Computed values

K₂MgGeSe₄ (space group I4̄2m, No. 121) by r2SCAN+rVV10 => cell volume V (Z = 2) 421.9 Å³
K₂AgBi (space group Cmcm, No. 63) by PET-OMat-S (machine-learned potential) => unit cell volume 596.7 Å³, number of atoms in the cell 16, volume per atom 37.29 Å³
V₄Au (space group I4/m, No. 87) by DFT (PBEsol) => volume of the conventional unit cell 136.6 Å³, number of formula units Z 2, volume per atom 13.66 Å³
Ni3Ti(PO4)4 (space group Pm) by r2SCAN+U => conventional cell volume 263.0 Å³, number of formula units Z 1